Calculations on the Si 2p3/2 photoelectron line of β-Y2Si2O7 in #12 with HSE06 yield a binding energy relative to the valence band maximum of 98.36 eV.

Calculations on In3Ir(001) in #63 (8.7 Å film) with r2SCAN+D3(BJ)-ATM yield a surface energy γ of 1.05 J/m2.

Calculations on a cubic NiAl (110)/monoclinic HfO2 (10-1) stack with r2SCAN+rVV10 with HSE06 band edges (remark: this method failed a lab check: a barrier's change between two metals on one substrate) yield an n-SBH of 1.80 eV and a p-SBH of 3.86 eV.

With r2SCAN, we obtain for NaLi3Si6 in Pnma (at 600 K) a κL,a of 1.4 W/(m K), a κ_lat (b axis) of 2.1 W/(m K) and a κL,c of 1.4 W/(m K).

Calculations on Zn2Cd2MgO5 in #160 with optPBE-vdW yield a volume per atom of 14.1 Å^3/atom.

With r2SCAN, we obtain for NbTaSc2O8 in #3 a volume per atom of 11.7 Å^3/atom.

With r2SCAN with HSE06 band edges, we obtain for Ho_Sr in tetragonal double perovskite GaSr2SbO6 (in the growth that favours it most) a defect formation energy ΔHD,q (q = +1, EF = EV) of -1.41 eV and a defect formation energy ΔHD,q (q = 0, EF = EV) of 1.81 eV.

Calculations on Ga4Mn2Sc in #139 with WC yield a DOS within ~0.2 eV of EF of 0.624 states/eV per atom, a spin polarisation near the Fermi level of -1.35 % and a largest atomic spin magnetic moment of 2.425 Bohr magnetons.

Calculations on Ru_V in paramontroseite VO2 in #62 (12.5% Ru) with r2SCAN (remark: doubtful) yield a unit-cell edge length a of 9.304 angstrom, a b-axis lattice constant of 2.841 angstrom, a lattice parameter c of 4.822 angstrom, a mean distance between the dopant and its 6 nearest neighbours of 1.994 angstrom and a relative variation of the volume per atom of 0.716 %.

With r2SCAN, we obtain for ZnNdPO in #166 (at 300 K) a cubic anharmonic force as a percentage of the harmonic force at classical thermal displacements of 18, a percent of heat-carrying phonon scattering due to four-phonon processes of 6 and a 100 × κC/(κP + κC) of 1.

Calculations on LaWBO6 in P21 with r2SCAN (remark: signs depend on the cell's orientation) yield a linear electro-optic coefficient r52 of 0.42 pm/V and a linear electro-optic coefficient r32 of 0.17 pm/V.

With r2SCAN+rVV10, we obtain for W (110) (Im-3m) grown on tetragonal CuInTe2 (110) a shortest nearest-neighbor distance across the interface of 2.59 angstrom and an interface dipole (ID) of 0.73 eV.

With r2SCAN+rVV10 with HSE06 band edges, we obtain for tetragonal CdSnAs2 (101) grown on tetragonal InGaSb2 (100) [zincblende (110)] a ΔEv (CdSnAs2 relative to InGaSb2) of -0.57 eV and a ΔEc (CdSnAs2 relative to InGaSb2) of -0.49 eV.

With r2SCAN, we obtain for AlCr2 in #139 a formation energy from the elements of -0.15 eV per atom. In experiments on it, the formation enthalpy is -32.7 kJ/mol, or -0.113 eV/atom (C11).

With HSE06 + SOC, we obtain for ScCuCaSe3 in #11 a σ/τ (undoped, 600 K) of 6.7e-05 ×10¹⁸ per Ω m s and a σ/τ (undoped, 900 K) of 0.0055 ×10¹⁸ per Ω m s.

With RPA+ on r2SCAN's orbitals, we obtain for a pair of cation and anion vacancies (Schottky defect) in rocksalt LiCl a formation energy E_f with isolated, fully charged constituents of 1.52 eV.